DFT results

Crystal, Symmetry, Method, Interstitial electron count per f.u.
YAl6, P4/nbm, r2SCAN, 0.60
Sr4SbS2, "Cmcm, no. 63", r²SCAN+rVV10, 0.33
La12Y3Sc, "P4/mmm, no. 123", r2SCAN, 0.02
La12MgNi6, "Im-3, no. 204", r2SCAN, 0.52